Simulation summary

Sn4Cu4Pr3 (Immm); r²SCAN; volume of the unit cell: 487.7 Å³; number of formula units Z: 2; volume per atom: 22.17 Å³
Cr2Li3O5 (P-1); r2SCAN+U; volume of the unit cell: 170.6 Å³; number of formula units Z: 2
SnInZnSb3 (P3m1); r²SCAN; volume of the unit cell: 197.7 Å³; number of formula units Z: 1; volume per atom: 32.95 Å³
SrSbP (P4/nmm); PBEsol; unit cell volume: 168.5 Å³; number of atoms in the cell: 6
MoTaC2 (P63/mmc); PBE; unit cell volume (8 atoms): 88.40 Å³
C15H9ClO (P21); r2SCAN+rVV10; unit cell volume: 524.7 Å³; number of atoms in the cell: 52
AgAsO2 (C2); r²SCAN; volume of the conventional unit cell (Z = 4): 266.9 Å³; volume per atom: 16.68 Å³
AuLa2Sr (P4mm); r²SCAN; cell volume V: 138.1 Å³; number of formula units Z: 1
rhombohedral perovskite AlPrO3; optB86b-vdW; cell volume V (hexagonal axes, 30 atoms): 324.0 Å³; volume per atom: 10.80 Å³
Cs2Al2GeTeO9 (P21/m); HSE06; unit-cell volume (Z = 2): 464.1 Å³
B2 RuAl; PBEsol; unit cell volume (Z = 1): 26.45 Å³; volume per atom: 13.23 Å³
Re21Ti5Si3 (R3m); r²SCAN; unit cell volume (hexagonal axes): 1290 Å³; number of formula units Z: 3
trogtalite (CoSe2); revTPSS; cell volume (Z = 4): 193.8 Å³
kesterite SnZnCu2Se4; PET-OMAD-S (machine-learned potential); unit cell volume: 362.0 Å³; number of formula units Z: 2; volume per atom: 22.63 Å³
B19 PtNb; HSE06; unit cell volume (4 atoms): 64.07 Å³
VWGe4 (F222); r²SCAN (remark: doubtful); cell volume: 364.1 Å³; number of formula units Z: 4
CuAu-type GaInP2; PBEsol; unit-cell volume: 90.52 Å³; number of formula units Z: 1; volume per atom: 22.63 Å³
Fe8LaSr7O24 (Pm-3m); r2SCAN+U; cell volume V (Z = 1): 460.0 Å³
Zn2PbSe2Te (Immm); r²SCAN; volume of the conventional unit cell: 295.4 Å³; number of formula units Z: 2; volume per atom: 24.62 Å³
α-quartz SiO2 (P3221); SevenNet-0+D3(BJ) (machine-learned potential); cell volume (Z = 3): 113.6 Å³
IrCu8Ag16P7Se32 (P1); r²SCAN; unit-cell volume (Z = 1): 1470 Å³
ordered Cd0.5Hg0.5S (R-3m); MACE-MPA-0 (machine-learned potential); unit cell volume (hexagonal axes): 329.5 Å³; number of atoms in the cell: 12; volume per atom: 27.46 Å³
Mo2Tl2BaO8 (R-3m); SG4; unit cell volume (hexagonal axes): 692.1 Å³; number of atoms in the cell: 39
KLiMoO4 (P213); r²SCAN; unit cell volume (Z = 4): 487.5 Å³